Computed values

Compound, Space group, Method, Result
Nb5Pd, No. 65, r2SCAN+D3(BJ), conventional cell volume (Z = 2) 205.4 Å³
Cd2SnSiAs4, No. 121, r2SCAN, conventional cell volume 417.2 Å³; number of atoms in the cell 16; volume per atom 26.07 Å³